{"compound": "Au5Mg4Pd", "space_group": "P4/mmm", "method": "r2SCAN", "spectral reflectance R(λ) at 450 nm [%]": 74, "spectral reflectance R(λ) at 550 nm [%]": 77, "spectral reflectance R(λ) at 633 nm [%]": 80, "spectral reflectance R(λ) at 650 nm [%]": 80}
{"compound": "HfSiSe (hafnium silicon selenide)", "space_group": "P4/nmm", "method": "r2SCAN", "optical absorption per unit volume of a small spherical particle in water between 400 and 700 nm [μm²/μm³]": 10, "optical absorption per unit volume of a small spherical particle in water between 700 and 1350 nm [μm²/μm³]": 9.7}
{"compound": "In2N4ScY", "space_group": "C2/m", "method": "r2SCAN+D3(BJ)-ATM", "volume [Å³ per atom]": 12.7}
{"compound": "keithconnite (Pd20Te7)", "method": "r2SCAN", "1D u_rms(Pd) at 298 K [angstrom]": 0.121, "1D u_rms(Te) at 298 K [angstrom]": 0.098}